Computed values

We ran DFT-PBEsol on YGa2AlN4 (#82) and found that its static permittivity is 11.6.
When Fe3Ir (#71) is calculated with DFT-r2SCAN, the lattice constant a is 2.919 Å, the lattice constant b is 4.173 Å, the lattice constant c is 8.338 Å, the density is 11.76 g/cm³ and the mean distance to the nearest neighbour is 2.526 Å.
When Bi8Ti4O21 (C2) is calculated with DFT-r2SCAN, the hole mass (along c) is 2.8 m_e and the hole mass (along b) is 4.6 m_e.
When Y2O2(O2) (C2/m) is calculated with DFT-HSE06, the energy of formation is -3.08 eV/atom.
We ran DFT-HSE06 on the calcium–strontium complex (CaHf–SrHf) in monoclinic HfO2 (#14) (remark: the host may rearrange around Ca_Hf–Sr_Hf(0); shallow levels aren't counted) and found that its highest stable charge is 0 e.
When the (11-20) face of Zr2S (#164) (thickness t = 7.0 Å) is calculated with DFT-r2SCAN, the mean distance to the nearest neighbour is 2.534 Å, the distance between the film's outermost nuclei is 5.840 Å and the shortest distance between two atoms is 2.495 Å.
When TlBiTe2 (#194) is calculated with r2SCAN+rVV10, the volume is 34.9 Å³/atom.
We ran DFT-r2SCAN on MoPt12Ga3 (#123) and found that its energy of formation is -0.42 eV/atom.
We ran r2SCANh on Cs2OsO2F4 (#12) and found that its calculated smallest direct gap is 2.708 eV.
When K4ZnSb2 (#166) is calculated with r2SCAN+D4, the lowest optical phonon at the zone centre (negative if imaginary) is 25.78 cm⁻¹, the mean electronic relative permittivity is 4.684 and the long-wavelength refractive index (mean over directions) is 2.164.
We ran r2SCAN with spin–orbit coupling on ordered AgAlTe1.5Se0.5 (#5) and found that its undoped Seebeck coefficient with scattering by density of states (900 K) is -859 μV/K.
When KMoSbO5 (#14) is calculated with DFT-r2SCAN, the hole mass (along b) is 7.0 m_e, the hole mass (at 4° from [10−1]) is 11 m_e and the hole mass (at 23° from [101]) is 14 m_e.
We ran r2SCAN+rVV10 with HSE06 band edges on a SrSn2As2(0001)/CuPN2(110) stack (remark: this method failed a lab check: a barrier's change between two metals on one substrate) and found that its electron barrier is 1.99 eV and its hole barrier is 1.29 eV.
We ran r2SCAN and r2SCAN+rVV10 on PdSiSe3 (#12) and found that its static permittivity is 8.9.
We ran DFT-r2SCAN on Sc3VO (#123) and found that its interband ε2 (3 eV) is 12 and its interband ε2 (5 eV) is 6.1.
We ran DFT-r2SCAN on BaPt2O6 (#162) and found that its net moment is 0.00 μB/atom.